DFT results

r2SCAN run on zinc-blende BN, diffusion of N-site P via N vacancies, q = +1 finished: migration barrier (in all three dimensions) = 7.27 eV, top of the highest hop in which the guest moves = 4.98 eV
r2SCAN run on SiC [P63mc], Au migration by the interstitial mechanism, 4H, charge -1 finished: migration barrier (within the (0 0 1) plane) = 1.56 eV, upper bound on the migration barrier (in all three dimensions) = 2.39 eV
RPA+ on r2SCAN's orbitals run on zircon-type HfSiO₄, Ni hopping between interstitial positions, q = 0 (remark: this method missed its lab check) finished: migration barrier (along [0 0 1]) = 0.13 eV
r2SCAN run on rutile GeO₂, N hopping between interstitial positions, q = +1 finished: migration barrier (in all three dimensions) = 0.93 eV
r2SCAN+U on a learned potential's paths run on Mg7NiO8 [P4/mmm], O migration by the vacancy mechanism, charge: -2, path: the easiest finished: migration barrier = 2.56 eV
CCSD(T) embedded in RPA+ run on AlN (aluminum nitride), La hopping between interstitial positions, q = +3 (remark: In r2SCAN a form with the displaced host atom further from the guest, or the host further rearranged, lies up to 1.0 eV below the lowest compact form; r2SCAN's value in the smaller cell, where this and the later corrections are taken, differs from the larger cell's by 0.29 eV; this method missed its lab check) finished: migration barrier (within the (0 0 1) plane) = 1.77 eV
HSE06 run on ZnTe (zinc telluride), O hopping between interstitial positions, q = -2 (remark: this method missed its lab check) finished: migration barrier (in all three dimensions) = 1.87 eV
r2SCAN run on HfO2, Ag migration by the interstitial mechanism, polar orthorhombic, charge 0, unpaired electrons: 1 (remark: this method missed its lab check) finished: migration barrier (along [0 0 1]) = 1.24 eV
HSE06 run on β-Ga₂O₃, Br hopping between interstitial positions, q = +1 finished: migration barrier (along [0 1 0]) = 0.20 eV
r2SCAN on a learned potential's paths run on ordered Zr₀.₇₅Ti₀.₂₅N [Pm3̄m, No. 221], N diffusion via vacancies, path: the easiest finished: migration barrier = 2.46 eV
CCSD(T) embedded in RPA+ run on bulk 2H-MoS₂, H hopping between interstitial positions, q = +1 (remark: The program warned of gap_may_close; this method missed its lab check) finished: migration barrier (within the (0 0 1) plane) = 0.30 eV
CCSD(T) embedded in RPA+ run on ZnO (zinc oxide), diffusion of Zn-site Be via Zn vacancies, q = -2 (remark: this method missed its lab check) finished: migration barrier (in all three dimensions) = 1.71 eV
RPA+ on r2SCAN's orbitals run on LiTaO3, Cl migration by the interstitial mechanism, rhombohedral, charge +1 (remark: this method missed its lab check) finished: migration barrier (in all three dimensions) = 1.03 eV
r2SCAN run on β-Si₃N₄, Ti hopping between interstitial positions, q = +2, unpaired electrons: 2 finished: migration barrier (along [0 0 1]) = 0.67 eV